## TiSe2 (space group R-3m), at 4 GPa
PBEsol+DMFT results
largest lasting moment of a d shell in the paramagnet: 0.032 μB
largest instantaneous moment of a d shell: 1.485 μB
mass enhancement of the quasiparticles: 1.080

## potassium scandium neptunium oxide (K3ScNp2O9) (space group P-3m1, No. 164)
DFT-r2SCAN results
magnetic moment: 0.00 μB/atom

## RbBiBe2F8 (space group R32)
DFT-r2SCAN results
energy above hull: 57 meV/atom
cohesive energy: 4.58 eV/atom
density: 4.33 g/cm³
formation energy with spin-orbit coupling: -3.057 eV/atom

## rutile germanium(IV) oxide, O-site F, in the growth that favours it most
r²SCAN with HSE06 band edges results
formation energy with Fermi level at valence band top (charge +1): -2.16 eV
formation energy with Fermi level at valence band top (charge 0): 1.55 eV

## NaAlSTe (space group I212121, No. 24)
DFT-r2SCAN results
electron effective mass: 0.30 m_e

## Sr-Ag compound SrAg2 (space group Imma, No. 74)
DFT-r2SCAN results
highest phonon energy: 18 meV

## lithium gallium ditelluride (LiGaTe2) (space group P3m1, No. 156)
r²SCAN+rVV10 with the gap of HSE06, with independent particles results
film's extinction coefficient k at 248 nm: 1.45
film's refractive index n at 248 nm: 2.34

## Co-Cu-Ag-Al compound Co4CuAgAl2 (space group Cmmm, No. 65), +4.5% biaxial strain in the (001) plane
PET-OMat-S (machine-learned potential) results
lowest optical phonon at the zone centre (negative if imaginary): -38.17 cm⁻¹

## Ho(SeO3)Cl (space group Pnma, No. 62)
DFT-r2SCAN results
rms displacement at 298 K (Ho, a): 0.100 Å
rms displacement at 298 K (Ho, b): 0.078 Å
rms displacement at 298 K (Ho, c): 0.082 Å
rms displacement at 298 K (Se, a): 0.096 Å
rms displacement at 298 K (Se, b): 0.096 Å
rms displacement at 298 K (Se, c): 0.098 Å

## Nb-Ni-Rh compound NbNiRh (space group Amm2, No. 38)
DFT-r2SCAN results
bulk modulus: 230 GPa

## La8CrV7O32 (space group P1), (011) surface
DFT-r2SCAN results
surface energy: 0.61 J/m2

## spinel cobalt(II) chromite (space group Fd-3m, No. 227), double counting: following, kelvin: 600
r²SCAN+DMFT at 600 K, paramagnetic results
paramagnet's largest lasting local moment along one axis by DMFT: 2.90 μB
largest instantaneous local moment along one axis by DMFT: 3.04 μB